Computed values

Calculations on ScPd₃ in P6₃/mmc with r²SCAN yield a cell volume of 126.3 Å³, a number of formula units Z of 2 and a volume per atom of 15.79 Å³.